According to r2SCAN meta-GGA, orthorhombic Rh20Ca7B14 (Fmmm) has a C44 of 95.0 GPa, a C55 of 95.4 GPa and a C66 of 96.8 GPa.

At the r2SCAN meta-GGA level, orthorhombic Al2Cu3Ca (Cmmm) shows a C44 of 65.3 GPa, a C55 of 55.7 GPa and a C66 of 50.8 GPa.

At the r2SCAN meta-GGA level, Rh5CuAl6 (Immm) shows a C44 of 116 GPa, a C55 of 34.9 GPa and a C66 of 121 GPa.

At the r2SCAN meta-GGA level, Ni3AuGa2 (P4/mmm) shows a C11 of 198 GPa, a C12 of 172 GPa, a C13 of 166 GPa, a C33 of 204 GPa, a C44 of 95.3 GPa and a C66 of 89.1 GPa.

At the r2SCAN meta-GGA level, orthorhombic ordered SrIn0.75Ga0.25 (Pmm2) shows a C44 of 28.4 GPa, a C55 of 13.2 GPa and a C66 of 32.4 GPa.

At the r2SCAN meta-GGA level, monoclinic AlZn11Zr (C2/m) shows a C46 of -1.4 GPa.

At the r²SCAN+rVV10 level, NpS3 (P21/m) shows a C11 of 86.1 GPa, a C12 of 23.6 GPa, a C13 of 15.1 GPa, a C22 of 104 GPa, a C23 of 25.3 GPa and a C33 of 38.2 GPa.

At the r2SCAN meta-GGA level, zabuyelite (Li2CO3) (C2/c) shows a C46 of 17.0 GPa.

At the r²SCAN+U level, orthorhombic FeBO3 (Pnma) shows a C44 of 136 GPa, a C55 of 89.7 GPa and a C66 of 76.8 GPa.

At the r2SCAN meta-GGA level, Y2Pd3ZnGa4 (P-4m2) shows a C11 of 120 GPa, a C12 of 101 GPa, a C13 of 104 GPa, a C33 of 148 GPa, a C44 of 39.1 GPa and a C66 of 29.8 GPa.

According to r²SCAN+rVV10, C20H22CdN8O6 (P-1) has a C44 of 10.6 GPa, a C55 of 10.2 GPa, a C66 of 8.2 GPa, a C14 of 0.9 GPa, a C15 of 4.5 GPa and a C16 of 3.8 GPa.

At the r²SCAN+rVV10 level, monoclinic InZnAgTe3 (Cm) shows a C11 of 79.5 GPa, a C12 of 28.9 GPa, a C13 of 34.1 GPa, a C22 of 71.0 GPa, a C23 of 37.3 GPa and a C33 of 68.2 GPa.

According to r²SCAN+rVV10, triclinic C26H14Cl2N2O4 (P-1) has a C44 of 16.1 GPa, a C55 of 5.8 GPa, a C66 of 5.0 GPa, a C14 of -0.8 GPa, a C15 of -1.3 GPa and a C16 of 1.6 GPa.

At the r2SCAN meta-GGA level, rhombohedral In3Sr2Ba2 (R-3m) shows a C11 of 40.3 GPa, a C12 of 14.8 GPa, a C13 of 8.6 GPa, a C33 of 36.2 GPa, a C44 of 11.1 GPa and a C14 of -0.7 GPa.

According to r2SCAN meta-GGA, orthorhombic MoTi3 (Immm) has a C11 of 233 GPa, a C12 of 103 GPa, a C13 of 88.6 GPa, a C22 of 202 GPa, a C23 of 103 GPa and a C33 of 193 GPa.

According to r2SCAN meta-GGA, monoclinic Al3YCaO7 (P21) has a C44 of 82.6 GPa, a C55 of 46.6 GPa, a C66 of 30.6 GPa, a C15 of -5.3 GPa, a C25 of -1.4 GPa and a C35 of -4.3 GPa.

According to r2SCAN meta-GGA, NiZr3S6 (R-3) has a C11 of 152 GPa, a C12 of 38.8 GPa, a C13 of 34.7 GPa, a C33 of 109 GPa, a C44 of 27.4 GPa and a C14 of 0.3 GPa.

According to r2SCAN meta-GGA, tetragonal CoMnBaP2 (I-4m2) has a C11 of 139 GPa, a C12 of 14.3 GPa, a C13 of 37.6 GPa, a C33 of 107 GPa, a C44 of 43.8 GPa and a C66 of 56.6 GPa.

According to r²SCAN+rVV10, monoclinic ordered In0.5Al0.5F3 (C2/m) has a C46 of 6.1 GPa.

According to r²SCAN+U, h-FeYO3 (P63/mmc) has a C11 of 258 GPa, a C12 of 126 GPa, a C13 of 141 GPa, a C33 of 241 GPa and a C44 of 98.8 GPa.

According to r²SCAN+U, rhombohedral MnAg3F8 (R-3) has a C15 of -0.6 GPa.

At the r²SCAN+U level, triclinic CuCo2P2O8 (P-1) shows a C11 of 181 GPa, a C12 of 77.5 GPa, a C13 of 65.9 GPa, a C22 of 143 GPa, a C23 of 69.8 GPa and a C33 of 168 GPa.

According to r2SCAN meta-GGA, SrCaN2 (C2/m) has a C11 of 84.8 GPa, a C12 of 26.0 GPa, a C13 of 38.8 GPa, a C22 of 109 GPa, a C23 of 32.4 GPa and a C33 of 119 GPa.

According to r2SCAN meta-GGA, monoclinic Zn2Au4Ca3 (C2/m) has a C11 of 81.1 GPa, a C12 of 68.4 GPa, a C13 of 44.1 GPa, a C22 of 114 GPa, a C23 of 58.2 GPa and a C33 of 90.4 GPa.